DFT results

formula  space group  system  functional  remark  r2SCAN+U Boltzmann-transport lattice thermal conductivity κ_l along the highest-κ direction at 300 K [W/(m·K)]  κ_l,avg (300 K, isotopically pure, BTE, r²SCAN+U) [W/(m·K)]  lattice thermal conductivity along the a axis at 300 K from the Boltzmann transport equation with r2SCAN+U [W/(m·K)]  b-axis κ_L at 300 K from the phonon BTE with r2SCAN+U [W/(m·K)]  c-axis lattice thermal conductivity at 300 K from the Boltzmann transport equation with r2SCAN+U [W/(m·K)]
In3VO6  Ia-3  temperature: 300  r2SCAN+U  without scattering by spins  1.92  1.93  1.92  1.92  1.92
V3(BO3)2  Pnnm, No. 58  temperature: 300  r2SCAN+U  without scattering by spins  18.80  16.99  16.62  18.80  15.14